RbGaCr2O8 (space group C2/m, No. 12) was studied in DFT (r2SCAN), where its clamped-ion dielectric permittivity ε(∞) equals 3.23, its ionic dielectric constant equals 4.20, its RI equals 1.80, its optical birefringence equals 0.148, its reflectance in the transparent region below the gap equals 0.081 and its electronic polarizability equals 19.0 Å³ per formula unit. Cu2InGaTe4 (space group I-4, No. 82) was studied in r2SCAN and r2SCAN+rVV10, where its clamped-ion dielectric permittivity ε(∞) equals 11.6, its ionic dielectric constant equals 2.02, its RI equals 3.40, its optical birefringence equals 0.036, its reflectance in the transparent region below the gap equals 0.298 and its electronic polarizability equals 42.2 Å³ per formula unit. Within hybrid DFT (HSE06), SrCaZnAs2 (space group Cmc21) is found to have a clamped-ion dielectric permittivity ε(∞) of 8.75, a RI of 2.96, an optical birefringence of 0.055, a reflectance in the transparent region below the gap of 0.245 and an electronic polarizability of 21.2 Å³ per formula unit. Within hybrid DFT (HSE06), C6H26As2Mn3N8S6 (space group P-1, No. 2) is found to have a clamped-ion dielectric permittivity ε(∞) of 3.57, a RI of 1.89, an optical birefringence of 0.131, a reflectance in the transparent region below the gap of 0.095 and an electronic polarizability of 59.3 Å³ per formula unit. Within r2SCAN and r2SCAN+rVV10, Rb2S2 (space group Immm, No. 71) is found to have a clamped-ion dielectric permittivity ε(∞) of 2.78, an ionic dielectric constant of 1.84, a RI of 1.67, an optical birefringence of 0.103, a reflectance in the transparent region below the gap of 0.063 and an electronic polarizability of 12.9 Å³ per formula unit. Within DFT (r2SCAN), Na2Ti4O9 (space group C2/m, No. 12) (remark: has imaginary modes) is found to have a clamped-ion dielectric permittivity ε(∞) of 4.19, an ionic dielectric constant of 19.8, a RI of 2.05, an optical birefringence of 0.285, a reflectance in the transparent region below the gap of 0.118 and an electronic polarizability of 22.7 Å³ per formula unit. Bi2WO4(TeO3)2 (space group C2/c) was studied in hybrid DFT (HSE06), where its clamped-ion dielectric permittivity ε(∞) equals 5.02, its RI equals 2.24, its optical birefringence equals 0.091, its reflectance in the transparent region below the gap equals 0.147 and its electronic polarizability equals 29.1 Å³ per formula unit. Y4Ti2Nb2O15 (space group Imm2, No. 44) was studied in hybrid DFT (HSE06), where its clamped-ion dielectric permittivity ε(∞) equals 4.99, its RI equals 2.23, its optical birefringence equals 0.063, its reflectance in the transparent region below the gap equals 0.146 and its electronic polarizability equals 36.2 Å³ per formula unit. Sr3Sn2O7 (space group I4/mmm, No. 139) was studied in hybrid DFT (HSE06), where its clamped-ion dielectric permittivity ε(∞) equals 3.58, its RI equals 1.89, its optical birefringence equals 0.011, its reflectance in the transparent region below the gap equals 0.095 and its electronic polarizability equals 18.8 Å³ per formula unit. alpha-Zr(SO4)2 was studied in DFT (r2SCAN), where its clamped-ion dielectric permittivity ε(∞) equals 3.28, its ionic dielectric constant equals 7.86, its RI equals 1.81, its optical birefringence equals 0.055, its reflectance in the transparent region below the gap equals 0.083 and its electronic polarizability equals 13.4 Å³ per formula unit. Within hybrid DFT (HSE06), Ag6BiF12 (space group P-1, No. 2) is found to have a clamped-ion dielectric permittivity ε(∞) of 4.68, a RI of 2.16, an optical birefringence of 0.438, a reflectance in the transparent region below the gap of 0.135 and an electronic polarizability of 38.4 Å³ per formula unit. Experiment gives CaGa2O4 (phase not stated) a refractive index of 1.778 (at 589 nm, greatest principal value). monoclinic CaGa2O4 was studied in hybrid DFT (HSE06), where its clamped-ion dielectric permittivity ε(∞) equals 3.09, its RI equals 1.76, its optical birefringence equals 0.050, its reflectance in the transparent region below the gap equals 0.076 and its electronic polarizability equals 9.08 Å³ per formula unit. Within r2SCAN0, Zn3Ta2O8 (space group C2/c, No. 15) is found to have a clamped-ion dielectric permittivity ε(∞) of 3.67, a lowest optical phonon frequency ω_opt(Γ) of 72 cm^-1 and a highest zone-centre vibrational frequency including the LO shift of 858 cm^-1. Ag2CuFeF7 (space group C2/c) was studied in hybrid DFT (HSE06), where its clamped-ion dielectric permittivity ε(∞) equals 2.70, its RI equals 1.64, its optical birefringence equals 0.054, its reflectance in the transparent region below the gap equals 0.059 and its electronic polarizability equals 12.7 Å³ per formula unit. tetragonal CsAuCl3 perovskite (space group I4/mmm, No. 139) was studied in r2SCAN and r2SCAN+rVV10, where its clamped-ion dielectric permittivity ε(∞) equals 9.74, its ionic dielectric constant equals 3.85, its RI equals 3.12, its optical birefringence equals 1.702, its reflectance in the transparent region below the gap equals 0.265 and its electronic polarizability equals 25.9 Å³ per formula unit. Cr2F7 (space group Imma) was studied in hybrid DFT (HSE06), where its clamped-ion dielectric permittivity ε(∞) equals 2.45, its RI equals 1.56, its optical birefringence equals 0.023, its reflectance in the transparent region below the gap equals 0.048 and its electronic polarizability equals 9.35 Å³ per formula unit.